Calculations on tetragonal BaRuN (P42/mmc) with MACE-MPA-0 (machine-learned potential) yield a unit cell volume of 126.8 Å³ and a number of atoms in the cell of 6.

With r2SCAN+U, we obtain for orthorhombic Mg14ZnVO16 (Pmmm) a conventional cell volume of 300.5 Å³, a number of formula units Z of 1 and a volume per atom of 9.390 Å³.

Calculations on cubic MgIrPdSn (F-43m) with DFT (r2SCAN) yield a volume of the conventional unit cell (Z = 4) of 259.5 Å³.

Calculations on WRu2Ga (Fm-3m) with DFT (LDA) yield a conventional cell volume of 220.3 Å³, a number of atoms in the cell of 16 and a volume per atom of 13.77 Å³.

Calculations on cubic MnBe2 (Fd-3m) with DFT (r2SCAN) yield a cell volume V of 224.6 Å³ and a number of atoms in the cell of 24.

With r2SCAN+rVV10, we obtain for 1T-Nb2CS2 (P-3m1) a volume of the unit cell of 80.35 Å³ and a number of formula units Z of 1.

With r2SCAN+rVV10, we obtain for YSiTe3 (P21/m) a unit cell volume (10 atoms) of 312.2 Å³.

Calculations on FeCoAs2 (P21/m) with DFT (r2SCAN) yield a volume of the conventional unit cell (8 atoms) of 107.8 Å³.

With DFT (r2SCAN), we obtain for orthorhombic RbLi4GaO4 (C2221) a volume of the conventional unit cell (40 atoms) of 468.8 Å³.

Calculations on cubic Ba3SrAs3 (P213) with r2SCAN+rVV10 yield a cell volume V of 940.2 Å³, a number of formula units Z of 4 and a volume per atom of 33.58 Å³.

With DFT-PBEsol, we obtain for Ca3MgTi4O12 (Pm) a conventional cell volume of 216.2 Å³ and a number of formula units Z of 1.

Calculations on CeS2 (P4/nmm) with DFT (r2SCAN) yield a volume of the unit cell of 127.9 Å³, a number of formula units Z of 2 and a volume per atom of 21.31 Å³.

With DFT-PBEsol, we obtain for tetragonal Sc5PSe4 (I4/m) a unit cell volume (Z = 2) of 388.8 Å³ and a volume per atom of 19.44 Å³.

With DFT (LDA), we obtain for Rb2PoCl6 (I4/m) a conventional cell volume of 504.7 Å³ and a number of formula units Z of 2.

Calculations on RbBiNb2O7 (Pmc21) with hybrid DFT (HSE06) yield a volume of the conventional unit cell of 334.4 Å³, a number of atoms in the cell of 22 and a volume per atom of 15.20 Å³.

Calculations on hexagonal NbZn2 (P6/mmm) with MS-PBEl yield a volume of the unit cell (3 atoms) of 45.64 Å³.